Within r2SCAN meta-GGA, the Hf-Pt-Cu compound HfPt2Cu [P4/mmm] is found to have a unit cell volume of 62.11 Å³, a number of atoms in the cell of 4 and a volume per atom of 15.53 Å³. Within PBE+D3(BJ), rhombohedral WS2 is found to have a unit cell volume (hexagonal axes, Z = 3) of 156.3 Å³. the magnesium silver aluminum sulfide Mg2AgAlS4 [I-42m] was studied in r2SCAN meta-GGA, where its unit cell volume (Z = 2) equals 350.1 Å³. Within HSEsol, sphalerite-type CdTe is found to have a cell volume of 273.0 Å³ and a number of atoms in the cell of 8. the potassium lithium tin nitride K4LiSn2N3 [P2_1] was studied in r2SCAN meta-GGA, where its unit-cell volume (Z = 8) equals 2173 Å³. SrLi2GeS2Se2 [C2] was studied in DFT (PBEsol), where its unit cell volume equals 351.0 Å³, its number of formula units Z equals 2 and its volume per atom equals 21.94 Å³. Within r2SCAN meta-GGA, the Zn-Ga-Al compound Zn2Ga3Al3 [C2/m] is found to have a unit cell volume (16 atoms) of 256.2 Å³. Within HSE06 hybrid DFT, AuInGeSe2S2 [C2] is found to have a conventional cell volume of 347.3 Å³ and a number of atoms in the cell of 14. Within DFT (PBEsol), the yttrium scandium nitride YSc4N5 [I4/m] is found to have a unit cell volume (20 atoms) of 236.7 Å³. the lanthanum zinc germanide La5Zn2Ge [I4/mcm] was studied in r2SCAN meta-GGA, where its unit cell volume (32 atoms) equals 942.1 Å³. Within r2SCAN+rVV10, the tin oxide SnO2 [Pnma] is found to have a unit-cell volume of 137.8 Å³ and a number of formula units Z of 4. AlGeP [P3m1] was studied in DFT (PBEsol), where its unit cell volume (6 atoms) equals 127.9 Å³. Within r2SCAN meta-GGA, the niobium germanide Nb7Ge3 [P2_1/m] is found to have a unit-cell volume (40 atoms) of 690.8 Å³. TlCdInI2Br4 [C2] was studied in HSE06 hybrid DFT, where its cell volume V (Z = 2) equals 688.5 Å³. LiInGaAsS2 [Imm2] was studied in r2SCAN meta-GGA, where its unit cell volume equals 272.6 Å³ and its number of formula units Z equals 2. the Ti-Ta-Nb-Ru compound Ti2TaNbRu4 [P4/mmm] was studied in PET-OMat-S (machine-learned potential), where its cell volume V equals 122.7 Å³ and its number of formula units Z equals 1.